Simulation summary

[r2SCAN meta-GGA] Ga2BiP (space group I-42d) (remark: with spin-orbit coupling): energy above competing phases = 68 meV/atom
[r2SCAN meta-GGA] tetragonal Ni₈Al₂Si (space group P4/mmm): energy above competing phases = 44 meV/atom, states at Fermi level = 0.50 per eV per atom